With r2SCAN meta-GGA, we obtain for rutile MgF2 (space group P42/mnm) a Frohlich mass (hole) of 3.2 m_0 and a Fröhlich effective mass for electrons of 0.54 m_0.

With r2SCAN meta-GGA, we obtain for BaCa2MgSi2O8 (space group P-3) a Frohlich mass (hole) of 5.9 m_0 and a Fröhlich effective mass for electrons of 0.43 m_0.

Calculations on hafnium(IV) sulfide (HfS2) (space group R-3m, #166) with r2SCAN meta-GGA yield a Frohlich mass (hole) of 1.0 m_0 and a Fröhlich effective mass for electrons of 0.59 m_0.

With r2SCAN meta-GGA, we obtain for AgAlTe2 (space group I-42d) a Frohlich mass (hole) of 0.42 m_0 and a Fröhlich effective mass for electrons of 0.14 m_0.

With r2SCAN meta-GGA, we obtain for dolomite CaMg(CO3)2 (space group R-3) a Frohlich mass (hole) of 9.4 m_0 and a Fröhlich effective mass for electrons of 1.9 m_0.

Calculations on HfAuIn (space group F-43m) with r2SCAN meta-GGA yield a Frohlich mass (hole) of 1.4 m_0 and a Fröhlich effective mass for electrons of 0.42 m_0.